DFT results

| Crystal | Space group | Case | Method | Remark | Result | experiment |
|---|---|---|---|---|---|---|
| CuW2O6 (copper tungsten oxide) | P1 | - | r2SCAN meta-GGA | - | density 7.15 g/cm³; energy above competing phases 46 meV/atom; cohesive energy 6.11 eV/atom; states at Fermi level 0.08 per eV per atom | - |
| SrCuCdF7 (strontium copper cadmium fluoride) | P21/c | - | r²SCAN+U | - | density 5.13 g/cm³; energy above competing phases -5 meV/atom | - |
| SrPdO3 (strontium palladium oxide) | C2221 | - | r2SCAN meta-GGA | - | density 6.19 g/cm³ | - |
| wurtz-stannite Cu2HgSiS4 | - | - | r2SCAN meta-GGA | - | density 5.24 g/cm³; energy above competing phases -1 meV/atom; cohesive energy 3.58 eV/atom | density = 5.218 g/cm³ (wurtz-stannite, 300 K, X-ray) |
| LaYOs4 | Pmma | 2 + 2 superlattice | DFT (PBEsol) | - | density 15.04 g/cm³; mean distance to the nearest neighbour 2.759 Å; lattice constant a 5.274 Å; lattice constant b 5.377 Å; lattice constant c 7.702 Å; mean distance from Y to its 16 nearest neighbours 3.155 Å | - |
| Sc4Mg3Ag3 | P4mm | - | r2SCAN meta-GGA | - | density 4.59 g/cm³; energy above competing phases 9 meV/atom; cohesive energy 3.15 eV/atom; states at Fermi level 0.60 per eV per atom | - |
| Cd2SnSiP4 | I-4 | - | r2SCAN meta-GGA | - | density 4.411 g/cm³; mean distance to the nearest neighbour 2.370 Å; lattice constant a 5.810 Å; lattice constant c 11.05 Å; mean distance from the Cd site to its 4 nearest neighbours 2.575 Å | - |
| CaZn2CoTe4 (calcium zinc cobalt telluride) | Pmn21 | - | r2SCAN meta-GGA | - | density 5.29 g/cm³; energy above competing phases 54 meV/atom; cohesive energy 3.10 eV/atom | - |
| amorphous Hf86Ti14 oxide | - | - | r²SCAN+rVV10 | a learned potential made the glass | density 8.900 g/cm³; Young's modulus 159.741 GPa; mean coordination of the cations 6.390; mean bond length 2.086 Å; formation energy -3.682 eV/atom | - |
| Be2Al3SiC2N3 | R3m | - | r²SCAN+rVV10 | - | density 3.07 g/cm³; cohesive energy 5.87 eV/atom | - |
| Ba7Ru2O12 (barium ruthenium oxide) | P21212 | - | r2SCAN meta-GGA | - | density 6.08 g/cm³; energy above competing phases 37 meV/atom; cohesive energy 5.30 eV/atom | - |
| a-(SiO2)0.58(Y2O3)0.235(MgO)0.185 | - | - | a learned potential | - | density 3.640 g/cm³; number density 75.553 atoms/nm³; mean coordination of the cations 5.155 | - |
| a-(In2O3)0.37(GeO2)0.342(SnO2)0.205(ZnO)0.082 | - | - | r²SCAN+rVV10 | a learned potential made the glass | density 6.143 g/cm³; Young's modulus 99.381 GPa; mean coordination of the cations 5.324; mean bond length 2.053 Å; formation energy -1.767 eV/atom | - |
| ilmenite-type ZnSiO3 | R-3 | - | r2SCAN meta-GGA | - | density 5.24 g/cm³; energy above competing phases 115 meV/atom; cohesive energy 5.31 eV/atom | density = 5.253 g/cm³ (ilmenite, X-ray density, powder X-ray diffraction) |
| (COS)(CO2)7 | P21 | - | r²SCAN+rVV10 | - | density 1.74 g/cm³; energy above competing phases 26 meV/atom; cohesive energy 5.75 eV/atom | - |
| GeAs4S8 | F-43m | - | r2SCAN meta-GGA | elastically unstable | density 3.53 g/cm³ | - |
| amorphous Sn73Ge15Zn12 oxide | - | - | r²SCAN+rVV10 | a learned potential made the glass | density 6.157 g/cm³; Young's modulus 111.408 GPa; mean coordination of the cations 5.471; mean bond length 2.023 Å; formation energy -1.712 eV/atom | - |
| RbHSeO4 | P212121 | - | r²SCAN+rVV10 | - | density 3.54 g/cm³; energy above competing phases -16 meV/atom; cohesive energy 3.70 eV/atom | RbHSeO4 (III, triclinic, P1): density = 3.38 g/cm³ (298 K, X-ray) |
| PbGe7O16 | P2 | - | HSE06 hybrid DFT | - | density 4.14 g/cm³; energy above competing phases 72 meV/atom | - |
| BiVO3 (bismuth vanadium oxide) | P21/c | - | r²SCAN+U | - | density 8.51 g/cm³ | - |
| KThIr3Si2B | P4/nmm | - | r²SCAN+rVV10 | - | density 9.13 g/cm³; cohesive energy 6.53 eV/atom; states at Fermi level 0.319 per eV per atom | - |
| PrGeSi | Imma | - | r2SCAN meta-GGA | - | density 6.00 g/cm³; energy above competing phases 47 meV/atom; states at Fermi level 0.37 per eV per atom | - |
| TiMn2 intermetallic | P63/mmc | - | r2SCAN meta-GGA | - | density 6.16 g/cm³; energy above competing phases -41 meV/atom; cohesive energy 3.85 eV/atom; states at Fermi level 0.56 per eV per atom | - |
| Ta54O | P-4m2 | no spin | r2SCAN meta-GGA | - | density 16.51 g/cm³; cohesive energy 7.92 eV/atom; states at Fermi level 1.125 per eV per atom | - |